{"formula": "Ir3Sr", "sg": "R-3m", "xc": "r2SCAN", "colour CIELAB (L*)": 84, "colour CIELAB (a*)": 0.00, "colour CIELAB (b*)": 4, "colour CIELAB (C*)": 4}
{"formula": "Hf4O", "sg": "Fdd2", "xc": "r2SCAN", "colour CIELAB (L*)": 78, "colour CIELAB (a*)": 0.00, "colour CIELAB (b*)": 0.00, "colour CIELAB (C*)": 0.00}
{"formula": "MgPd2Zn10", "sg": "Fmmm", "xc": "r2SCAN", "colour CIELAB (L*)": 89, "colour CIELAB (a*)": 1, "colour CIELAB (b*)": 3, "colour CIELAB (C*)": 3}
{"formula": "Ge8NiY4", "sg": "Pmm2", "xc": "r2SCAN", "colour CIELAB (L*)": 76, "colour CIELAB (a*)": 1, "colour CIELAB (b*)": 2, "colour CIELAB (C*)": 2}
{"formula": "CoIn2Y6", "sg": "Fm-3m", "xc": "r2SCAN", "colour CIELAB (L*)": 76, "colour CIELAB (a*)": 0.00, "colour CIELAB (b*)": 8, "colour CIELAB (C*)": 8}
{"formula": "Ga9Pt2Sr3", "sg": "Immm", "xc": "r2SCAN", "colour CIELAB (L*)": 80, "colour CIELAB (a*)": 2, "colour CIELAB (b*)": 2, "colour CIELAB (C*)": 3}
{"formula": "Al12La4Ni", "sg": "Im-3m", "xc": "r2SCAN", "colour CIELAB (L*)": 82, "colour CIELAB (a*)": 2, "colour CIELAB (b*)": -3, "colour CIELAB (C*)": 4}
{"formula": "GaN2SZr4", "sg": "P-6m2", "xc": "r2SCAN", "colour CIELAB (L*)": 78, "colour CIELAB (a*)": 0.00, "colour CIELAB (b*)": 2, "colour CIELAB (C*)": 2}
{"formula": "WCo7", "sg": "P-6m2", "xc": "r2SCAN", "colour CIELAB (L*)": 84, "colour CIELAB (a*)": 1, "colour CIELAB (b*)": -1, "colour CIELAB (C*)": 1}
{"formula": "Ag9In2Zn", "sg": "P4/mmm", "xc": "r2SCAN", "colour CIELAB (L*)": 93, "colour CIELAB (a*)": -2, "colour CIELAB (b*)": 8, "colour CIELAB (C*)": 8}
{"formula": "Al5Ba2Ca3Sn", "sg": "P-6m2", "xc": "r2SCAN", "colour CIELAB (L*)": 78, "colour CIELAB (a*)": -3, "colour CIELAB (b*)": 3, "colour CIELAB (C*)": 4}
{"formula": "Ir3SiY2", "sg": "R-3m", "xc": "r2SCAN", "colour CIELAB (L*)": 80, "colour CIELAB (a*)": -2, "colour CIELAB (b*)": 3, "colour CIELAB (C*)": 4}